[r2SCAN meta-GGA] LaNi (space group Cmcm): unscreened Drude plasma energy = 4.53 eV, lowest of the three principal unscreened plasma energies = 3.41 eV, lowest plasmon energy = 10.49 eV, LSPR quality factor −ε′/ε″ (λ = 633 nm) = 0.10, absorptance averaged over the solar spectrum in the opaque limit = 40 %, luminous transmittance of a 10 nm thick film = 21 %
[r2SCAN meta-GGA] Zn4Ag3Pd (space group Pmna): bandwidth of hyperbolic dispersion = 0.00 eV, interband ε2 averaged over 800–2500 nm = 43
[HSE06 hybrid DFT] Pt3RhZr2Si4 (space group P-4m2), substitutional tungsten impurity at the zirconium site, site fraction 1/8: DOS near EF (about ±0.4 eV) = 0.234 states/eV per atom
[r2SCAN+rVV10] Pt3SnSe8 (space group C2/m) (remark: doubtful: it includes the strain energy of another functional's geometry): ΔEf = -0.46 eV/atom
[r2SCAN meta-GGA] Ca2Sr5 (space group C2/c): G-modulus = 7.1 GPa, elastic modulus = 18.2 GPa, Poisson coefficient = 0.27, mass per unit volume = 2.34 g/cc, bulk modulus (K) = 13.4 GPa, universal anisotropy factor AU = 1.0
[r2SCAN+rVV10] C14H13BrClN3O3 (space group P-1): atomic volume = 10.2 A^3/atom
[r2SCAN meta-GGA] SnSc3S6 (space group R-3), calculated at 600 K: phonon frequency below which 50% of the heat is carried = 42 cm^-1, phonon frequency below which 90% of the heat is carried = 139 cm^-1
[r2SCAN meta-GGA] Ga3Ni2La3 (space group P-62m): Fermi-level density of states = 0.77 per eV per atom